DFT results

optB88-vdW gives cubic SrF2 in Fm-3m a volume of the unit cell of 197.6 Å³ and a number of atoms in the cell of 12.

DFT (LDA) predicts that KAlS2 in I-42d, No. 122 has a volume of the conventional unit cell of 373.3 Å³ and a number of formula units Z of 4.

PET-OMat-S (machine-learned potential) gives InGa4AlSb6 in Cm, No. 8 a volume of the conventional unit cell (Z = 2) of 746.2 Å³.

DFT (PBEsol) predicts that Ga2GeSe in I-42d, No. 122 has a cell volume of 381.9 Å³ and a number of atoms in the cell of 16.